Simulation summary

r2SCAN gives Ag2MgGeS4 (Pmn21) a per-atom electron population of the occupied Ag(4d) states of 9.8, a VBM-referenced center of mass of the occupied Ag 4d partial DOS of -2.99 eV, a per-atom electron population of the occupied Ge(4s) states of 1.2, a VBM-referenced center of mass of the occupied Ge 4s partial DOS of -10.56 eV, a per-atom electron population of the occupied Ge(4p) states of 2.2 and a per-atom electron population of the occupied S(3p) states of 4.9.
r²SCAN+rVV10 predicts that C$_{15}$H$_{13}$ClN$_2$O$_2$ (Cc) has a per-atom electron population of the occupied C(2p) states of 2.7, a VBM-referenced center of mass of the occupied C 2p partial DOS of -5.12 eV, a per-atom electron population of the occupied H(1s) states of 0.6, a VBM-referenced center of mass of the occupied H 1s partial DOS of -6.05 eV, a per-atom electron population of the occupied O(2p) states of 4.7 and a VBM-referenced center of mass of the occupied O 2p partial DOS of -4.43 eV.